Calculated properties

RaUSi2O8 (Cmcm, no. 63); HSE06; calculated band gap: 4.61 eV
Co2Ni9Pd (P4/mmm, no. 123); r2SCAN + spin-orbit coupling; orbital moments (spins along c, Co): 0.080 μB; orbital moments (spins along a, Co): 0.082 μB
Sc2S (P4/nmm, no. 129), biaxially strained by +1.5% in the (100) plane; WC; density of states within about 0.2 eV of the Fermi level: 0.849 states/eV per atom
YPS4 (P-1, no. 2); r2SCAN and r2SCAN+rVV10; highest polar longitudinal frequency: 633 cm-1
Pb4SSeTe2 (Pmm2, no. 25); LC-ωPBE; calculated band gap: 4.54 eV
hexagonal WSi2 (P6_222, no. 180); r²SCAN; electron effective mass: 0.40 m_e
Sr2La2CoFeO8 (Pm, no. 6); r2SCAN+U; electron effective mass: 3.00 m_e
TiRh5P (P4/mmm, no. 123); r²SCAN; mean Bader basin volume (Ti): 8.9 Å³; mean Bader basin volume (Rh): 15.5 Å³; mean Bader basin volume (P): 11.4 Å³
MgNbI4 (R-3m, no. 166), using the MgVI4 cell parameters; rVV10; lowest optical phonon at the zone centre (negative if imaginary): 21.50 cm⁻¹
Sr2MnPd3As4 (P-4m2, no. 115); r²SCAN; shear modulus: 32.5 GPa; Young's modulus: 86.5 GPa; Poisson ratio: 0.33; density: 6.99 g/cm³; hydrostatic bulk modulus: 86.2 GPa; universal anisotropy index: 0.22
W2MoS6 (P-6m2); r²SCAN; powder d: 8.82 pm/V; largest d with pump and harmonic polarised alike: 12.8 pm/V; Miller ratio: 0.010 pm/V
B6H10 (Cmc21); r2SCAN+rVV10; elastic constant (C11): 13.7 GPa; elastic constant (C12): 4.5 GPa; elastic constant (C13): 4.5 GPa; elastic constant (C22): 14.3 GPa; elastic constant (C23): 6.2 GPa; elastic constant (C33): 14.0 GPa
SrSc2O4(1 0 0) surface (Pnma, no. 62), Sr-terminated, with O beneath; r²SCAN; empty surface states below conduction bottom: 0.96 eV; tensile surface stress averaged over directions: -0.5 N/m
Cu2ZnO4 (P-1, no. 2); r²SCAN; electron density of states mass: 2.3 m_e; effective density of conduction states at 300 K: 8.8e+19 per cm³; distance to the next conduction band: 0.25 eV; hole mass: 2.2 m_e; hole density of states mass: 2.3 m_e; effective density of valence states at 300 K: 8.8e+19 per cm³
CsSi(P2O7)F (P21), (100) surface, ending in O over F, O and Si, from the bulk band edges; r²SCAN; surface electron affinity: 2.19 eV
LaAu2 (P6/mmm, no. 191); r²SCAN (remark: metallic, and in good metals electrons carry most of the heat); electronic thermal conductivity by Wiedemann Franz at 300 K: 23 W/(m K); bulk over shear modulus: 5.48; longitudinal sound speed: 2.93 km/s; transverse sound speed: 1.12 km/s; mean sound speed: 1.27 km/s; Debye temperature: 131 K; minimum lattice thermal conductivity: 0.34 W/(m K)